Computed values

| Formula | Space group | Theory | Electronic specific heat coefficient Cel/T [mJ/(mol K²)] |
|---|---|---|---|
| Co1 Cr3 Ta2 | R-3m, #166 | PBEsol+DMFT | 29.358 |